Computed values

With r2SCAN, we obtain for YSc4Pt5 (space group P4/mmm) a field gradient Vzz (Y) of -5.35 ×10²¹ V/m² and a field gradient's asymmetry (Y) of 0.00.
With HSE06 with spin–orbit coupling, we obtain for free holes in Ba7Bi4O (space group C2/m) a Seebeck coefficient at 600 K (doping 1e+18 per cm³) of 684 μV/K, a Seebeck coefficient at 600 K (doping 1e+19 per cm³) of 486 μV/K, a Seebeck coefficient at 600 K (doping 1e+20 per cm³) of 287 μV/K and a Seebeck coefficient at 600 K (doping 1e+21 per cm³) of 86 μV/K.
With r2SCAN, we obtain for Pd5Pt (space group P-6m2) a computed band gap of 0.00 eV.
With HSE06, we obtain for SrCu4Ag (space group R3m) a bulk modulus of 58 GPa.